GaAl2B28 (P1) was studied in r2SCAN meta-GGA, where its Ga 4s partial density of states at the Fermi level per eV per Ga atom equals 0.31, its Ga 4p partial density of states at the Fermi level per eV per Ga atom equals 0.046, its Al 3p partial density of states at the Fermi level per eV per Al atom equals 0.012 and its B 2p partial density of states at the Fermi level per eV per B atom equals 0.016. Ba3MnTi2O9 (P-3m1) was studied in r2SCAN+U, where its E above hull equals 43 meV per atom and its mass per unit volume equals 6.27 g cm⁻³.